First-principles data

r2SCAN+SOC run on Pt2ZnGe2 (P-3m1, trigonal) finished: volume of the conventional unit cell = 83.69 Å³, number of atoms in the cell = 5
DFT (PBEsol) run on Ta4Pd (I4/mmm, tetragonal) finished: volume of the conventional unit cell (Z = 2) = 170.6 Å³
DFT (r2SCAN) run on Mg14GaAl (Amm2, orthorhombic) finished: volume of the conventional unit cell = 689.9 Å³, number of atoms in the cell = 32
DFT (r2SCAN) run on Rb2InBiCl6 (R3, rhombohedral) finished: volume of the conventional unit cell (hexagonal axes) = 1052 Å³, number of atoms in the cell = 30
DFT (r2SCAN) run on YCoNi2 (R-3m, rhombohedral) finished: volume of the conventional unit cell (hexagonal axes) = 516.6 Å³, number of formula units Z = 9, volume per atom = 14.35 Å³
r2SCAN+SOC run on GeTaSi2C3Sn (Cm) finished: volume of the conventional unit cell (16 atoms) = 243.8 Å³, volume per atom = 15.24 Å³
DFT (r2SCAN) run on Rh3Pd3Zn3In2Ga (Cmm2, orthorhombic) finished: volume of the conventional unit cell = 354.8 Å³, number of atoms in the cell = 24
r2SCAN+rVV10 run on Ga2Te5 (C2/m) finished: volume of the conventional unit cell = 448.1 Å³, number of atoms in the cell = 14, volume per atom = 32.01 Å³